DFT results

With r2SCAN, we obtain for SrAl2SiO6 (C2/c) a magnitude of the Al quadrupole coupling constant of 11.4 MHz, a highest pure quadrupole resonance frequency of aluminum of 3.12 MHz, a Si-site V_zz of 0.97 ×10²¹ V/m² and a η_Q(Si) of 0.83.